Computed values

Task: estimate the r2SCAN result for CuMnGaSe3 (#1) (remark: another spin order may be lower).
Answer: magnetic moment 5.00 μB/formula unit